C₆H₆CdINO₃ (No. 2) / r2SCAN+rVV10 / C44: 8.2 GPa / C55: 6.0 GPa / C66: 11.5 GPa / C14: -0.5 GPa / C15: 0.7 GPa / C16: -1.6 GPa
MgVO(AsO4) (P212121) / DFT-r2SCAN / C11: 88.8 GPa / C12: 39.1 GPa / C13: 36.8 GPa / C22: 84.1 GPa / C23: 64.0 GPa / C33: 144 GPa